Simulation summary

- LiTl₂RhBr₆ (P3̄m1): r²SCAN+rVV10 electron density of states mass 2.7 m_e, effective density of conduction states at 300 K 1.1e+20 per cm³, distance to the next conduction band 0.50 eV, hole mass 2.1 m_e, hole density of states mass 5.7 m_e, effective density of valence states at 300 K 3.5e+20 per cm³
- Na2Pa2PuSe6 (C2/m): r²SCAN+rVV10 states at Fermi level with spin-orbit coupling 0.53 per eV per atom
- hexagonal close-packed yttrium: r2SCAN energy of formation 0.00 eV per atom
- Ti5Pt3O (P63/mcm): r2SCAN states at the Fermi level 0.84 per eV per atom